Calculated properties

Task: estimate the PET-OMat-S (machine-learned potential) result for Ag2GeTe3 [No. 8].
Answer: unit cell volume 387.5 Å³ and number of formula units Z 2

Task: estimate the EAM (force field) result for Co2Ag2Cu [I4mm].
Answer: conventional cell volume 139.1 Å³, number of atoms in the cell 10 and volume per atom 13.91 Å³

Q: What does DFT-LDA give for SSeZr [No. 187]?
A: The volume of the conventional unit cell (Z = 2) is 133.0 Å³ and the volume per atom is 22.16 Å³.

Q: What does rev-vdW-DF2 give for Bi2Ge2Te5 [No. 160]?
A: The volume of the unit cell (hexagonal axes) is 859.7 Å³ and the number of formula units Z is 3.

Task: estimate the r²SCAN result for NaSrAs [P-62m].
Answer: volume of the conventional unit cell 243.5 Å³ and number of formula units Z 3

Q: What does r²SCAN+rVV10 give for CaP2Sn2 [No. 194]?
A: The cell volume (Z = 2) is 286.7 Å³ and the volume per atom is 28.67 Å³.

Task: estimate the r²SCAN+rVV10 result for ZrF4·3H2O [No. 2].
Answer: cell volume 249.5 Å³, number of formula units Z 2 and volume per atom 8.910 Å³

Q: What does r²SCAN give for ErGa2 [No. 191] (remark: doubtful: it relaxed to a cell whose proportions differ from the given one's by over 8%)?
A: The cell volume V (Z = 1) is 63.81 Å³.

Task: estimate the PET-OMat-S (machine-learned potential) result for BiO4V [No. 60].
Answer: volume of the unit cell 330.7 Å³ and number of formula units Z 4

Task: estimate the r²SCAN result for TaW4Cr4 [I4/mmm].
Answer: volume of the unit cell 255.8 Å³ and number of atoms in the cell 18

Q: What does r²SCAN give for Sb3Al5N7P [P3m1]?
A: The cell volume is 225.0 Å³ and the number of formula units Z is 1.

Q: What does GGA-PBEsol give for CaCu2P2 [No. 129]?
A: The volume of the unit cell is 152.7 Å³ and the number of formula units Z is 2.

Task: estimate the DFT-LDA result for PtTe2 [No. 205].
Answer: conventional cell volume (Z = 4) 278.6 Å³

Task: estimate the MACE-MPA-0 (machine-learned potential) result for Na2TlFeO4 [P2/m].
Answer: conventional cell volume (8 atoms) 101.0 Å³

Task: estimate the GGA-PBEsol result for Ag2CrGaO4 [No. 12].
Answer: cell volume (16 atoms) 188.1 Å³

Q: What does DFT-LDA give for rocksalt CTa [No. 225]?
A: The volume of the conventional unit cell (8 atoms) is 85.72 Å³.

Q: What does r²SCAN give for O5ReTl3 [No. 186]?
A: The volume of the unit cell is 378.5 Å³ and the number of formula units Z is 2.

Q: What does HISS give for Al2LaSiZn [No. 42]?
A: The volume of the conventional unit cell is 386.9 Å³ and the number of formula units Z is 4.

Task: estimate the PET-MAD-S 1.6 (machine-learned potential) result for CdHg4Te5 [No. 160].
Answer: unit cell volume (hexagonal axes, 30 atoms) 1064 Å³

Task: estimate the r²SCAN result for AuCuLuPd5RuSc7 [No. 129].
Answer: cell volume 577.9 Å³ and number of atoms in the cell 32

Task: estimate the GGA-PBEsol result for GaN2Sc [No. 123].
Answer: unit cell volume (4 atoms) 41.90 Å³

Q: What does r²SCAN give for AgCd2Cs3F9 [No. 164]?
A: The conventional cell volume (15 atoms) is 267.0 Å³ and the volume per atom is 17.80 Å³.

Q: What does PW91 give for manganochromite (Cr2MnO4) (remark: not the ground state)?
A: The cell volume (Z = 8) is 615.1 Å³.

Q: What does PET-OMAD-S (machine-learned potential) give for Pb3S2Se [No. 15]?
A: The volume of the conventional unit cell is 638.9 Å³, the number of atoms in the cell is 24 and the volume per atom is 26.62 Å³.